Formula & Symmetry & Theory & Result \\
\hline
Ga2SSe2 & Cm & r2SCAN & cell volume 240.5 Å³; number of formula units Z 2 \\
CuInC4N4 & P-43m & MACE-MPA-0 (machine-learned potential) & unit-cell volume 231.2 Å³; number of formula units Z 1; volume per atom 23.12 Å³ \\
LiVN2 & Pna2_1 & r2SCAN & unit cell volume (Z = 4) 179.2 Å³ \\
NaHSe & P2_1/m & r2SCAN & cell volume V (Z = 2) 116.0 Å³ \\
BaCa2Ag & Immm & r2SCAN & unit cell volume 308.7 Å³; number of atoms in the cell 8 \\
TlHCl & I4/mmm & LDA & unit cell volume 272.2 Å³; number of atoms in the cell 12 \\
CSi5 & Imm2 & PBE & unit cell volume 198.3 Å³; number of formula units Z 2 \\
LiAl3GeSb2 & P3m1 & r2SCAN & volume of the unit cell (7 atoms) 170.8 Å³ \\
Ca2ScHfBi4 & P2/m & r2SCAN+rVV10 & unit cell volume (Z = 1) 237.0 Å³ \\
BaCaS4 & P2/c & r2SCAN+rVV10 & unit-cell volume 313.6 Å³; number of atoms in the cell 12; volume per atom 26.14 Å³ \\
NaAg2ScCl6 & R-3 & r2SCAN+D3(BJ)-ATM & unit-cell volume (hexagonal axes, Z = 3) 704.7 Å³ \\
ScCu2Al & Fm-3m & LDA & cell volume 221.7 Å³; number of formula units Z 4 \\
Ga4Al2N4SbP & Cm & r2SCAN & conventional cell volume 351.2 Å³; number of atoms in the cell 24 \\
ScNbCN & P-6m2 & r2SCAN & unit-cell volume (Z = 2) 90.73 Å³; volume per atom 11.34 Å³ \\
TaMoCN & P3m1 & PBEsol & conventional cell volume 42.00 Å³; number of atoms in the cell 4 \\
ZrS3 & P2_1/m & MACE-MPA-0+D3(BJ) (machine-learned potential) & cell volume (Z = 2) 165.9 Å³; volume per atom 20.74 Å³ \\